Simulation summary

| Compound | Space group | Theory | Remark | Fermi-level limit for hole doping measured upward from the top of the valence band [eV] | n-type pinning energy below the conduction band minimum [eV] |
|---|---|---|---|---|---|
| BaGa2Ge2O8 | P21/c | r2SCAN with HSE06 band edges | only lower bounds | 2.40 | 0.47 |
| Li2Pt(IO3)6 | P3 | r2SCAN with HSE06 band edges | - | 1.33 | 1.14 |
| CdZnSe2 | P-4m2 | r2SCAN+rVV10 with HSE06 band edges | - | -0.31 | -0.50 |
| YSc₃O₆ | Ia3̄, No. 206 | r2SCAN with HSE06 band edges | - | 0.72 | -0.33 |